Computed values

Ti2ReSSe5 (Cm); rev-vdW-DF2; unit cell volume (18 atoms) 365.9 Å³; volume per atom 20.33 Å³
Cu2MgCd3O6 (P31m); r2SCAN meta-GGA; conventional cell volume 166.1 Å³; number of atoms in the cell 12
AgIrPt2 (Pmmm); optB88-vdW; cell volume (4 atoms) 63.66 Å³
MnSr2O3F (P4/nmm); r2SCAN+rVV10; unit cell volume (14 atoms) 189.7 Å³
TaNbC2 (P4/mmm); r2SCAN meta-GGA; cell volume 44.71 Å³; number of formula units Z 1; volume per atom 11.18 Å³
NiMgSr (Immm); r2SCAN meta-GGA; unit-cell volume (Z = 4) 301.2 Å³; volume per atom 25.10 Å³
AlSb (F-43m); PET-OMAD-S (machine-learned potential); unit-cell volume (8 atoms) 233.2 Å³; volume per atom 29.15 Å³
Al5Mn (Amm2); r2SCAN+rVV10; volume of the conventional unit cell 167.9 Å³; number of formula units Z 2; volume per atom 13.99 Å³
K2PtF6 (P-3m1); optB88-vdW; unit cell volume 129.0 Å³; number of atoms in the cell 9; volume per atom 14.33 Å³
ceria (CeO2) (Fm-3m); PET-OMat-S+D3(BJ) (machine-learned potential); volume of the conventional unit cell (Z = 4) 160.2 Å³; volume per atom 13.35 Å³
Ti3HfC2N2 (I4/mmm); r2SCAN+D3(BJ); volume of the unit cell 165.0 Å³; number of formula units Z 2
Sn5S6 (C2/m); r2SCAN+rVV10; unit cell volume (Z = 2) 534.6 Å³
Ti3O7H2 (C2/m); r2SCAN meta-GGA; unit cell volume 572.6 Å³; number of atoms in the cell 48
VTiNO7 (Pna2_1); r2SCAN+rVV10; unit cell volume (Z = 8) 982.4 Å³
Pd2NaH2 (I4/mmm); r2SCAN meta-GGA; unit cell volume 134.5 Å³; number of atoms in the cell 10
AlGa4La (Cmcm); r2SCAN meta-GGA; volume of the unit cell (24 atoms) 485.4 Å³; volume per atom 20.23 Å³
CdI2-type MgI2 (P-3m1); BEEF-vdW; cell volume V 113.9 Å³; number of atoms in the cell 3
Cd2Hg2S3Se (P3m1); Stillinger-Weber (force field); volume of the conventional unit cell 410.8 Å³; number of formula units Z 2; volume per atom 25.68 Å³
Ga6InAs4Sb3 (Cm); DFT (PBEsol); unit cell volume 723.0 Å³; number of formula units Z 2
WCuKN2 (P-4m2); DFT (PBE); unit cell volume 85.41 Å³; number of atoms in the cell 5; volume per atom 17.08 Å³
VTiW2S8 (Cmm2); PET-OMAD-S (machine-learned potential); cell volume (24 atoms) 428.6 Å³; volume per atom 17.86 Å³
Sn2Hf2SeS7 (P1); PET-MAD-S 1.6 (machine-learned potential); volume of the conventional unit cell (12 atoms) 250.3 Å³
MoSTe (P-3m1); PBE+D3(BJ); cell volume (Z = 2) 123.4 Å³
RbGaCuN2 (P-4m2); PET-OMat-S (machine-learned potential); unit cell volume (Z = 1) 89.25 Å³; volume per atom 17.85 Å³
NaTl-type CdLi (Fd-3m); DFT (PBEsol); volume of the unit cell 288.8 Å³; number of atoms in the cell 16
RhV (Pm-3m); rSCAN; volume of the unit cell (Z = 1) 27.87 Å³
AuGaGeSe4 (I-4); r2SCANh; cell volume (Z = 2) 347.7 Å³; volume per atom 24.83 Å³
BiTeCl (P6_3mc); SevenNet-l3i5+D3(BJ) (machine-learned potential); volume of the conventional unit cell (6 atoms) 193.6 Å³
InAlPAs (P3m1); GFN1-xTB (tight binding); volume of the conventional unit cell (4 atoms) 94.99 Å³
delta-GaSe; HSE06+D3; unit-cell volume 400.5 Å³; number of atoms in the cell 16; volume per atom 25.03 Å³
Sr3Ca3Sn10 (C2); HSE06 hybrid DFT; unit-cell volume 967.8 Å³; number of atoms in the cell 32
Li2BaSrN2 (P-4m2); r2SCAN meta-GGA; volume of the unit cell 115.5 Å³; number of atoms in the cell 6